compound; symmetry; system; method; result
FeSeS; Pmn21; at 600 K; r2SCAN; "lattice thermal conductivity (κ_l) along [100] 16 W/mK; lattice thermal conductivity along [010] 12 W/mK; κ_L along c 13 W/mK"
Ru2NiNb3; Cmmm; -; r2SCAN; calculated band gap 0.00 eV
ScPdSn2; I4/mmm; -; r2SCAN; "unscreened plasma frequency 4.90 eV; rms electron group velocity at E_F 6.17 ×10⁵ m/s; ρλ 13.5 ×10⁻¹⁶ Ω m²; lowest plasma frequency ω_p 4.20 eV; largest principal plasma frequency 5.22 eV; product of bulk resistivity and mean free path (ρ_0λ) along the optimal axis 12.2 ×10⁻¹⁶ Ω m²"
ordered Sc2Se0.5S2.5; C2/m; T = 600 K; r2SCAN; "lattice thermal conductivity (κ_l) along [100] 2.4 W/mK; lattice thermal conductivity along [010] 4.0 W/mK; κ_L along c 1.6 W/mK"
stannite copper cadmium germanium selenide; -; Ag_Cu defect, 1 out of 8; HSE06; substitution energy 0.35 eV
AuCuO2; I4122; -; r2SCAN; "minimum Cu–O interatomic distance 1.99 angstrom; minimum Au–O interatomic distance 2.10 angstrom"
InZn3CuS5; P1; -; r2SCAN; "optical permittivity ε_opt 6.23; ionic contribution to the dielectric constant 2.93; refraction index 2.50; birefringence Δn 0.044; reflectivity below the band gap 0.183; electronic polarisability 30.7 Å³ per formula unit"
Sc6HfAl; P4/mmm; -; r2SCAN; "Sc 3d partial density of states at the Fermi level per eV per Sc atom 0.95; Hf 5d partial density of states at the Fermi level per eV per Hf atom 1.09; Al 3p partial density of states at the Fermi level per eV per Al atom 0.25"
Co2Te2ClBr; Pmm2; sheet, 1 layer; rVV10; cleavage energy 0.40 J/m2
ordered Rb2.5Li0.5Sb; P63/mmc; -; HSE06; calculated band gap 0.79 eV
Sr(001) on SrMoO4(001) (scheelite structure); -; -; r2SCAN+rVV10 with HSE06 band edges; φ_Bn 0.48 eV
BaBF5; Pmn21; -; HSE06; "calculated direct gap E_g^dir 10.04 eV; calculated band gap with SOC 9.99 eV"